Calculated properties

With PBEsol+U, we obtain for titania [P4₂/nmc, tetragonal] a cell volume V of 58.43 Å³ and a number of formula units Z of 2.
Calculations on Na2PdH4 [I4/mmm] with r²SCAN yield a unit cell volume of 179.8 Å³ and a number of atoms in the cell of 14.
Calculations on bismuth magnesium titanate [P2₁/c, monoclinic] with r²SCAN+rVV10 yield a unit cell volume of 238.8 Å³, a number of atoms in the cell of 20 and a volume per atom of 11.94 Å³.
Calculations on Mn₅Fe [Cmmm, orthorhombic] with r²SCAN yield a cell volume of 162.1 Å³, a number of atoms in the cell of 12 and a volume per atom of 13.51 Å³.
Calculations on half-Heusler niobium iron antimonide with GGA-PBEsol yield a volume of the conventional unit cell of 204.2 Å³, a number of formula units Z of 4 and a volume per atom of 17.02 Å³.
Calculations on CaCo₃SnGe [P6̄m2, hexagonal] with GGA-PBEsol yield a conventional cell volume of 94.27 Å³ and a number of atoms in the cell of 6.
With r²SCAN, we obtain for CaCuTeI [P3m1, trigonal] a cell volume V (4 atoms) of 120.0 Å³.
With PET-MAD-S 1.6 (machine-learned potential), we obtain for thortveitite-type magnesium pyroarsenate a unit cell volume of 259.6 Å³ and a number of formula units Z of 2.
With r²SCAN, we obtain for Be₂AlF₇ [R3̄, rhombohedral] a unit cell volume (hexagonal axes) of 376.5 Å³, a number of formula units Z of 3 and a volume per atom of 12.55 Å³.
Calculations on Ca3SiO5 [P-43m] with r²SCAN+D4 yield a conventional cell volume of 121.4 Å³, a number of formula units Z of 1 and a volume per atom of 13.49 Å³.
With r²SCAN, we obtain for Li2Zn3Mo4N8 [P-3m1] a volume of the conventional unit cell (Z = 1) of 162.4 Å³ and a volume per atom of 9.550 Å³.
With r²SCANh, we obtain for gamma-tungsten oxide (W₁₈O₄₉) a unit cell volume of 875.0 Å³, a number of atoms in the cell of 67 and a volume per atom of 13.06 Å³.